DFT results

r2SCAN meta-GGA run on Cu2Pd4La (I4/mmm, tetragonal) finished: imaginary part of the dielectric constant due to interband transitions at 0.5 eV = 59, imaginary part of the dielectric constant due to interband transitions at 0.75 eV = 41, imaginary part of the dielectric constant due to interband transitions at 1 eV = 37, imaginary part of the dielectric constant due to interband transitions at 1.25 eV = 30, imaginary part of the dielectric constant due to interband transitions at 1.5 eV = 23, imaginary part of the dielectric constant due to interband transitions at 2 eV = 19
r2SCAN meta-GGA run on Sn3U (Pm-3m, cubic) finished: imaginary part of the dielectric constant due to interband transitions at 3 eV = 14, imaginary part of the dielectric constant due to interband transitions at 5 eV = 9.0
r2SCAN meta-GGA run on BiMg3 (Pm-3m, cubic) finished: imaginary part of the dielectric constant due to interband transitions at 3 eV = 14, imaginary part of the dielectric constant due to interband transitions at 5 eV = 2.7
r2SCAN meta-GGA run on ZrCu7In5 (Imm2) finished: imaginary part of the dielectric constant due to interband transitions at 0.5 eV = 100, imaginary part of the dielectric constant due to interband transitions at 0.75 eV = 67, imaginary part of the dielectric constant due to interband transitions at 1 eV = 35, imaginary part of the dielectric constant due to interband transitions at 1.25 eV = 29, imaginary part of the dielectric constant due to interband transitions at 1.5 eV = 26, imaginary part of the dielectric constant due to interband transitions at 2 eV = 19
r2SCAN meta-GGA run on Ga3AuZr2 (Fmmm, orthorhombic) finished: imaginary part of the dielectric constant due to interband transitions at 3 eV = 19, imaginary part of the dielectric constant due to interband transitions at 5 eV = 11
r2SCAN meta-GGA run on Zr6C4Sb (Cmcm, orthorhombic) finished: imaginary part of the dielectric constant due to interband transitions at 3 eV = 14, imaginary part of the dielectric constant due to interband transitions at 5 eV = 9.5
r2SCAN meta-GGA run on IrNi4Sc5 (P4/mmm, tetragonal) finished: imaginary part of the dielectric constant due to interband transitions at 0.5 eV = 31, imaginary part of the dielectric constant due to interband transitions at 0.75 eV = 32, imaginary part of the dielectric constant due to interband transitions at 1 eV = 24, imaginary part of the dielectric constant due to interband transitions at 1.25 eV = 14, imaginary part of the dielectric constant due to interband transitions at 1.5 eV = 11, imaginary part of the dielectric constant due to interband transitions at 2 eV = 7.4
r2SCAN meta-GGA run on Ga3Ag (Pm-3m, cubic) finished: imaginary part of the dielectric constant due to interband transitions at 0.5 eV = 62, imaginary part of the dielectric constant due to interband transitions at 0.75 eV = 27, imaginary part of the dielectric constant due to interband transitions at 1 eV = 29, imaginary part of the dielectric constant due to interband transitions at 1.25 eV = 46, imaginary part of the dielectric constant due to interband transitions at 1.5 eV = 39, imaginary part of the dielectric constant due to interband transitions at 2 eV = 27
r2SCAN meta-GGA run on Cu4Mg3P4 (Immm, orthorhombic) finished: imaginary part of the dielectric constant due to interband transitions at 0.5 eV = 14, imaginary part of the dielectric constant due to interband transitions at 0.75 eV = 7.5, imaginary part of the dielectric constant due to interband transitions at 1 eV = 7.4, imaginary part of the dielectric constant due to interband transitions at 1.25 eV = 7.5, imaginary part of the dielectric constant due to interband transitions at 1.5 eV = 5.5, imaginary part of the dielectric constant due to interband transitions at 2 eV = 7.2
r2SCAN meta-GGA run on Ga3Au2Ca2 (C2/m, monoclinic) finished: imaginary part of the dielectric constant due to interband transitions at 0.5 eV = 91, imaginary part of the dielectric constant due to interband transitions at 0.75 eV = 58, imaginary part of the dielectric constant due to interband transitions at 1 eV = 40, imaginary part of the dielectric constant due to interband transitions at 1.25 eV = 29, imaginary part of the dielectric constant due to interband transitions at 1.5 eV = 23, imaginary part of the dielectric constant due to interband transitions at 2 eV = 17
r2SCAN meta-GGA run on ZnCu5P (P4/mmm, tetragonal) finished: imaginary part of the dielectric constant due to interband transitions at 3 eV = 9.7, imaginary part of the dielectric constant due to interband transitions at 5 eV = 6.5
r²SCAN+rVV10 run on La4PSe3 (I4/mmm, tetragonal) finished: imaginary part of the dielectric constant due to interband transitions at 3 eV = 3.1, imaginary part of the dielectric constant due to interband transitions at 5 eV = 6.8
r2SCAN meta-GGA run on Y6CuAl2 (P42/mnm) finished: imaginary part of the dielectric constant due to interband transitions at 3 eV = 9.1, imaginary part of the dielectric constant due to interband transitions at 5 eV = 5.3
r2SCAN meta-GGA run on Al4V2Nb (I4/mmm, tetragonal) finished: imaginary part of the dielectric constant due to interband transitions at 0.5 eV = 13, imaginary part of the dielectric constant due to interband transitions at 0.75 eV = 21, imaginary part of the dielectric constant due to interband transitions at 1 eV = 27, imaginary part of the dielectric constant due to interband transitions at 1.25 eV = 25, imaginary part of the dielectric constant due to interband transitions at 1.5 eV = 21, imaginary part of the dielectric constant due to interband transitions at 2 eV = 22
r2SCAN meta-GGA run on In5Mg (C2/m, monoclinic) finished: imaginary part of the dielectric constant due to interband transitions at 3 eV = 4.0, imaginary part of the dielectric constant due to interband transitions at 5 eV = 0.83
r2SCAN meta-GGA run on Sn3Ru2NiMg3 (P-62m, hexagonal) finished: imaginary part of the dielectric constant due to interband transitions at 0.5 eV = 46, imaginary part of the dielectric constant due to interband transitions at 0.75 eV = 61, imaginary part of the dielectric constant due to interband transitions at 1 eV = 33, imaginary part of the dielectric constant due to interband transitions at 1.25 eV = 20, imaginary part of the dielectric constant due to interband transitions at 1.5 eV = 18, imaginary part of the dielectric constant due to interband transitions at 2 eV = 14
r2SCAN meta-GGA run on CaPtP (P213) finished: imaginary part of the dielectric constant due to interband transitions at 0.5 eV = 34, imaginary part of the dielectric constant due to interband transitions at 0.75 eV = 45, imaginary part of the dielectric constant due to interband transitions at 1 eV = 31, imaginary part of the dielectric constant due to interband transitions at 1.25 eV = 16, imaginary part of the dielectric constant due to interband transitions at 1.5 eV = 9.6, imaginary part of the dielectric constant due to interband transitions at 2 eV = 14
r2SCAN meta-GGA run on Sn6Ru4Ca (I-42m, tetragonal) finished: imaginary part of the dielectric constant due to interband transitions at 0.5 eV = 45, imaginary part of the dielectric constant due to interband transitions at 0.75 eV = 15, imaginary part of the dielectric constant due to interband transitions at 1 eV = 11, imaginary part of the dielectric constant due to interband transitions at 1.25 eV = 15, imaginary part of the dielectric constant due to interband transitions at 1.5 eV = 20, imaginary part of the dielectric constant due to interband transitions at 2 eV = 13
r2SCAN meta-GGA run on ZnAgCa (Pnma, orthorhombic) finished: imaginary part of the dielectric constant due to interband transitions at 3 eV = 4.5, imaginary part of the dielectric constant due to interband transitions at 5 eV = 3.3
r²SCAN+U+rVV10 run on NiCrCl6 (P-31m) finished: imaginary part of the dielectric constant due to interband transitions at 3 eV = 1.3, imaginary part of the dielectric constant due to interband transitions at 5 eV = 5.3
r2SCAN meta-GGA run on Ru3Sm2Ge5 (Ibam, orthorhombic) finished: imaginary part of the dielectric constant due to interband transitions at 0.5 eV = 35, imaginary part of the dielectric constant due to interband transitions at 0.75 eV = 34, imaginary part of the dielectric constant due to interband transitions at 1 eV = 27, imaginary part of the dielectric constant due to interband transitions at 1.25 eV = 22, imaginary part of the dielectric constant due to interband transitions at 1.5 eV = 18, imaginary part of the dielectric constant due to interband transitions at 2 eV = 16
r2SCAN meta-GGA run on SnIrHo (P-62m, hexagonal) finished: imaginary part of the dielectric constant due to interband transitions at 0.5 eV = 61, imaginary part of the dielectric constant due to interband transitions at 0.75 eV = 25, imaginary part of the dielectric constant due to interband transitions at 1 eV = 15, imaginary part of the dielectric constant due to interband transitions at 1.25 eV = 16, imaginary part of the dielectric constant due to interband transitions at 1.5 eV = 15, imaginary part of the dielectric constant due to interband transitions at 2 eV = 13
r2SCAN meta-GGA run on Bi3InPd12 (P4/mmm, tetragonal) finished: imaginary part of the dielectric constant due to interband transitions at 3 eV = 12, imaginary part of the dielectric constant due to interband transitions at 5 eV = 6.8
r²SCAN+rVV10 run on SnHg2S (P2_1/m, monoclinic) finished: imaginary part of the dielectric constant due to interband transitions at 0.5 eV = 17, imaginary part of the dielectric constant due to interband transitions at 0.75 eV = 12, imaginary part of the dielectric constant due to interband transitions at 1 eV = 15, imaginary part of the dielectric constant due to interband transitions at 1.25 eV = 13, imaginary part of the dielectric constant due to interband transitions at 1.5 eV = 18, imaginary part of the dielectric constant due to interband transitions at 2 eV = 23